- Cd2Br3F (C2/m, no. 12): r2SCAN+rVV10 volume of the conventional unit cell (Z = 4) 673.0 Å³, volume per atom 28.04 Å³
- Gd3Au4Al2 intermetallic (C2/m, no. 12): r2SCAN meta-GGA unit-cell volume (Z = 2) 389.2 Å³
- aluminum lead phosphide AlPbP (P3m1, no. 156): r2SCAN meta-GGA cell volume 154.9 Å³, number of atoms in the cell 6, volume per atom 25.82 Å³
- half-Heusler AuLiSb: r2SCAN+rVV10 unit-cell volume 249.6 Å³, number of formula units Z 4, volume per atom 20.80 Å³
- TiPtPd2 intermetallic (P4/mmm, no. 123): r2SCAN+SOC cell volume V 59.32 Å³, number of formula units Z 1
- FePdNi2 intermetallic (P4/mmm, no. 123): GGA-PBEsol unit cell volume 47.19 Å³, number of formula units Z 1
- fcc Li: PET-OMAD-S (machine-learned potential) unit-cell volume (4 atoms) 80.89 Å³
- B1 MgSe: r2SCAN+rVV10 cell volume V (Z = 4) 162.3 Å³
- gallium aluminum phosphide GaAlP2 (P-4m2, no. 115): GGA-PBEsol unit-cell volume 81.16 Å³, number of formula units Z 1, volume per atom 20.29 Å³
- lithium calcium hydride LiCaH3 (Pm-3m, no. 221): GGA-PBEsol unit cell volume 45.76 Å³, number of atoms in the cell 5
- magnesium telluride MgTe2 (I4/mcm, no. 140): r2SCAN meta-GGA conventional cell volume (12 atoms) 333.2 Å³
- Ta3Pd2 (I4/mmm): PET-MAD-S 1.6 (machine-learned potential) unit-cell volume (10 atoms) 167.3 Å³
- low cristobalite (SiO2): non-SCC DFTB (tight binding) cell volume V 162.3 Å³, number of formula units Z 4
- calcium tin oxide Ca8SnO6 (Cmmm, no. 65): r2SCAN meta-GGA unit-cell volume 533.1 Å³, number of atoms in the cell 30
- Hf2Os3Al2 intermetallic (I4/mmm, no. 139): r2SCAN meta-GGA conventional cell volume 220.1 Å³, number of formula units Z 2, volume per atom 15.72 Å³
- indium niobium sulfide InNb3S6 (P6_322, no. 182): r2SCAN meta-GGA unit cell volume 396.6 Å³, number of formula units Z 2